## tetragonal LuVGe (I4/mmm, No. 139), double counting: fixed, bands: r2scan, kelvin: 600
r2SCAN+DMFT at 600 K with a fixed double counting results
magnetic ions' share of the states at the poorer edge of the gap by DMFT, taken as 0 if there is no gap or a wide band sets it: 0.00 %
electronic heat capacity coefficient by DMFT: 12.9 mJ/(mol K²)

## orthorhombic V<sub>3</sub>Co<sub>2</sub>NiSi<sub>3</sub> (Amm2, No. 38), double counting: fixed, bands: pbesol, kelvin: 600
PBEsol+DMFT at 600 K with a fixed double counting results
magnetic ions' share of the states at the poorer edge of the gap by DMFT, taken as 0 if there is no gap or a wide band sets it: 0.00 %
electronic heat capacity coefficient by DMFT: 39.6 mJ/(mol K²)

## Co2TaO6 (P-31m), double counting: following, bands: pbesol, kelvin: 600
PBEsol+DMFT at 600 K results
magnetic ions' share of the states at the poorer edge of the gap by DMFT, taken as 0 if there is no gap or a wide band sets it: 0.00 %
electronic heat capacity coefficient by DMFT: 48.6 mJ/(mol K²)

## tetragonal Lu<sub>2</sub>Ru (I4/mcm, No. 140)
r2SCAN+DMFT at 600 K with a fixed double counting results
magnetic ions' share of the states at the poorer edge of the gap by DMFT, taken as 0 if there is no gap or a wide band sets it: 0.00 %
electronic heat capacity coefficient by DMFT: 3.57 mJ/(mol K²)

## orthorhombic FeGaSn (Fddd, No. 70)
r2SCAN+DMFT at 600 K with a fixed double counting results
magnetic ions' share of the states at the poorer edge of the gap by DMFT, taken as 0 if there is no gap or a wide band sets it: 0.00 %
electronic heat capacity coefficient by DMFT: 50.4 mJ/(mol K²)

## tetragonal Ti<sub>2</sub>CrMn<sub>2</sub>C<sub>2</sub> (I4/mmm, No. 139), double counting: fixed, bands: r2scan, kelvin: 600
r2SCAN+DMFT at 600 K with a fixed double counting results
magnetic ions' share of the states at the poorer edge of the gap by DMFT, taken as 0 if there is no gap or a wide band sets it: 0.00 %
electronic heat capacity coefficient by DMFT: 27.3 mJ/(mol K²)

## cubic Dy<sub>4</sub>CoAl (F-43m, No. 216)
PBEsol+DMFT at 600 K with a fixed double counting results
remark: 4f levels left out
magnetic ions' share of the states at the poorer edge of the gap by DMFT, taken as 0 if there is no gap or a wide band sets it: 0.00 %
electronic heat capacity coefficient by DMFT: 10.92 mJ/(mol K²)

## tetragonal Cr<sub>5</sub>B<sub>3</sub> (I4/mcm, No. 140)
r2SCAN+DMFT at 600 K with a fixed double counting results
magnetic ions' share of the states at the poorer edge of the gap by DMFT, taken as 0 if there is no gap or a wide band sets it: 0.00 %
electronic heat capacity coefficient by DMFT: 15.52 mJ/(mol K²)

## orthorhombic Co<sub>2</sub>Ge (Pnma, No. 62)
PBEsol+DMFT at 600 K with a fixed double counting results
magnetic ions' share of the states at the poorer edge of the gap by DMFT, taken as 0 if there is no gap or a wide band sets it: 0.00 %
electronic heat capacity coefficient by DMFT: 20.4 mJ/(mol K²)

## monoclinic Ti<sub>6</sub>GaC<sub>3</sub> (P2<sub>1</sub>/m, No. 11)
r2SCAN+DMFT at 600 K with a fixed double counting results
magnetic ions' share of the states at the poorer edge of the gap by DMFT, taken as 0 if there is no gap or a wide band sets it: 0.00 %
electronic heat capacity coefficient by DMFT: 15.4 mJ/(mol K²)

## cubic HfTi<sub>3</sub>C<sub>4</sub> (Pm-3m, No. 221)
PBEsol+DMFT at 600 K with a fixed double counting results
magnetic ions' share of the states at the poorer edge of the gap by DMFT, taken as 0 if there is no gap or a wide band sets it: 0.00 %
electronic heat capacity coefficient by DMFT: 2.72 mJ/(mol K²)

## tetragonal Fe<sub>3</sub>CoAl<sub>6</sub> (P4/mmm, No. 123), double counting: fixed, bands: pbesol, kelvin: 600
PBEsol+DMFT at 600 K with a fixed double counting results
magnetic ions' share of the states at the poorer edge of the gap by DMFT, taken as 0 if there is no gap or a wide band sets it: 0.00 %
electronic heat capacity coefficient by DMFT: 42 mJ/(mol K²)

## hexagonal Ti<sub>3</sub>PbC<sub>2</sub> (P6<sub>3</sub>/mmc, No. 194)
PBEsol+DMFT at 600 K with a fixed double counting results
magnetic ions' share of the states at the poorer edge of the gap by DMFT, taken as 0 if there is no gap or a wide band sets it: 0.00 %
electronic heat capacity coefficient by DMFT: 5.64 mJ/(mol K²)

## tetragonal Mn<sub>2</sub>FeB<sub>2</sub> (P4/mbm, No. 127)
PBEsol+DMFT at 600 K with a fixed double counting results
magnetic ions' share of the states at the poorer edge of the gap by DMFT, taken as 0 if there is no gap or a wide band sets it: 0.00 %
electronic heat capacity coefficient by DMFT: 86.35 mJ/(mol K²)

## trigonal Co<sub>2</sub>Rh<sub>3</sub> (P-3m1, No. 164), double counting: fixed, bands: r2scan, kelvin: 600
r2SCAN+DMFT at 600 K with a fixed double counting results
magnetic ions' share of the states at the poorer edge of the gap by DMFT, taken as 0 if there is no gap or a wide band sets it: 0.00 %
electronic heat capacity coefficient by DMFT: 41.5 mJ/(mol K²)

## MnCoAl5 (Cmcm), double counting: fixed, bands: pbesol, kelvin: 600
PBEsol+DMFT at 600 K with a fixed double counting results
magnetic ions' share of the states at the poorer edge of the gap by DMFT, taken as 0 if there is no gap or a wide band sets it: 0.00 %
electronic heat capacity coefficient by DMFT: 12.74 mJ/(mol K²)

## ScCoSn (Pnma)
r2SCAN+DMFT at 600 K with a fixed double counting results
magnetic ions' share of the states at the poorer edge of the gap by DMFT, taken as 0 if there is no gap or a wide band sets it: 0.00 %
electronic heat capacity coefficient by DMFT: 4.83 mJ/(mol K²)

## ScTcGa (Imma)
PBEsol+DMFT at 600 K with a fixed double counting results
magnetic ions' share of the states at the poorer edge of the gap by DMFT, taken as 0 if there is no gap or a wide band sets it: 0.00 %
electronic heat capacity coefficient by DMFT: 5.85 mJ/(mol K²)

## MgCoGa2 (P21/c)
r2SCAN+DMFT at 600 K with a fixed double counting results
magnetic ions' share of the states at the poorer edge of the gap by DMFT, taken as 0 if there is no gap or a wide band sets it: 0.00 %
electronic heat capacity coefficient by DMFT: 1.664 mJ/(mol K²)

## orthorhombic Ti<sub>3</sub>Co<sub>2</sub>NiCuIn (Pmm2, No. 25), double counting: fixed, bands: r2scan, kelvin: 600
r2SCAN+DMFT at 600 K with a fixed double counting results
magnetic ions' share of the states at the poorer edge of the gap by DMFT, taken as 0 if there is no gap or a wide band sets it: 0.00 %
electronic heat capacity coefficient by DMFT: 28.0 mJ/(mol K²)

## trigonal NbVGaC (P-3m1, No. 164)
PBEsol+DMFT at 600 K with a fixed double counting results
magnetic ions' share of the states at the poorer edge of the gap by DMFT, taken as 0 if there is no gap or a wide band sets it: 0.00 %
electronic heat capacity coefficient by DMFT: 6.44 mJ/(mol K²)

## tetragonal Zr<sub>2</sub>Co<sub>2</sub>In (P4/mbm, No. 127)
PBEsol+DMFT at 600 K with a fixed double counting results
magnetic ions' share of the states at the poorer edge of the gap by DMFT, taken as 0 if there is no gap or a wide band sets it: 0.00 %
electronic heat capacity coefficient by DMFT: 19.15 mJ/(mol K²)

## cubic NbVMn<sub>4</sub> (F-43m, No. 216), double counting: fixed, bands: r2scan, kelvin: 600
r2SCAN+DMFT at 600 K with a fixed double counting results
magnetic ions' share of the states at the poorer edge of the gap by DMFT, taken as 0 if there is no gap or a wide band sets it: 0.00 %
electronic heat capacity coefficient by DMFT: 28.8 mJ/(mol K²)

## cubic VMn (Pm-3m, No. 221), double counting: fixed, bands: r2scan, kelvin: 600
r2SCAN+DMFT at 600 K with a fixed double counting results
magnetic ions' share of the states at the poorer edge of the gap by DMFT, taken as 0 if there is no gap or a wide band sets it: 0.00 %
electronic heat capacity coefficient by DMFT: 1.4 mJ/(mol K²)